Simulation summary

We ran r2SCAN+U on CoTa2O6 (P42/mnm) and found that its Co spin moment is 2.63 μ_B.